| crystal | space group | system | method | remark | result |
|---|---|---|---|---|---|
| MgSbF5 | P21/c | - | r²SCAN with spin–orbit coupling | - | spin-orbit-induced spin splitting in the valence band 0.00 meV; α (VB spin splitting) 0.00 eV Å; spin splitting Δ_CB 0.00 meV; conduction band spin splitting parameter α_c 0.00 eV Å |
| VZnP2O7 | P-1 | - | r²SCAN+U | - | C11 206 GPa; C12 108 GPa; C13 112 GPa; C22 244 GPa; C23 64.4 GPa; C33 173 GPa |
| AlTaTiC | P63mc | - | DFT-PBEsol | - | bulk resistivity at room temperature 14.6 micro-ohm cm |
| AlIr2La2 | Immm | - | DFT-r2SCAN | - | interband ε_2 at 0.5 eV 59; interband ε_2 at 0.75 eV 38; interband ε_2 at 1 eV 32; interband ε_2 at 1.25 eV 27; interband ε_2 at 1.5 eV 20; interband ε_2 at 2 eV 14 |
| InRh2Sc | Fm-3m | - | DFT-r2SCAN | - | atomic volume 16.3 Å^3/atom |
| VAm2O4 | I4/mmm | - | r²SCAN+U | - | minimum vanadium–oxygen bond distance d_min 1.93 angstrom; minimum americium–oxygen bond distance d_min 2.29 angstrom |
| K2Sc2PuS6 | C2/m | - | DFT-HSE06 | - | theoretical minimum direct band gap 2.17 eV |
| AgNi2Ca8 | P-1 | - | DFT-r2SCAN | - | resistivity × MFP, worst axis 27.2 ×10⁻¹⁶ Ω m² |
| CuGa2O10Se3 | Pmna | - | r²SCAN+U | - | principal component of the electric field gradient at the copper site 21.0 ×10²¹ V/m²; Cu-site field-gradient asymmetry parameter 0.26; abs(C_Q) for Cu 112 MHz; highest ν_NQR(Cu) 56.6 MHz |
| F-43m ZnSe(110) on Pmc21 InGaN2(100) [wurtzite (11-20)], fit 2 | - | - | r²SCAN+rVV10 with HSE06 band edges | - | valence band offset E_v(film) − E_v(substrate) 0.319 eV; conduction band offset E_c(film) − E_c(substrate) 1.07 eV |
| chalcopyrite SnBeP2 | - | - | DFT-r2SCAN | - | highest lattice vibrational frequency 590 cm-1; frequency of the uppermost LO branch as q → 0 590 cm-1; DOS-weighted average phonon frequency ω_av 305 cm-1; θ_D (from mean phonon frequency) 586 K; max. phononic bandgap width 122 cm-1; zero-point energy correction 56.8 meV atom⁻¹ |
| Ra2CuP2O8 | C2/m | - | DFT-HSE06 | - | theoretical minimum direct band gap 4.18 eV; theoretical band gap with SOC 4.14 eV |
| melt-quenched amorphous La-Al-Zr-O (cation ratio La:Al:Zr = 56:33:11) | - | - | r²SCAN+rVV10 | a learned potential made the glass | high-frequency dielectric constant 3.82; total static dielectric constant 20.6 |
| YSe2 (yttrium diselenide) | C2/m | temperature: 300 | Boltzmann equation in PET-MAD, on a structure that the potential relaxed and DFT didn't | - | average lattice thermal conductivity at 300 K from the Boltzmann transport equation with a machine-learned potential 3.61 W/mK; maximum directional lattice thermal conductivity κ_lat at T = 300 K (BTE with MLIP force constants) 4.16 W/mK; min. principal κ_L (300 K, BTE, MLIP) 3.07 W/mK; lattice thermal conductivity anisotropy ratio κ_max/κ_min at 300 K (BTE, machine-learned potential) 1.35; average lattice thermal conductivity without isotope scattering at 300 K from the Boltzmann transport equation with a machine-learned interatomic potential 3.65 W/mK; average phonon linewidth-to-frequency ratio at 300 K from the Boltzmann transport equation with a machine-learned interatomic potential 1.65 % |
| HgLiPO4 | P-421m | - | DFT-r2SCAN | - | net magnetization 0.00 μB per atom |
| GaCr3TiSe8 | R3m | at 300 K | DFT-r2SCAN | - | frequency ω at which the normalized cumulative κ_L reaches 50% 41 cm-1; frequency ω at which the normalized cumulative κ_L reaches 90% 75 cm-1 |